Calculated properties

At the DFT-r2SCAN level, Li₉Si₄ (P6₃/mmc) shows a DOS within ~0.4 eV of E_F of 0.194 states/eV per atom.
According to DFT-r2SCAN, MgZnTi2O6 (R-3) has a total magnetic moment per atom of 0.00 μ_B/atom.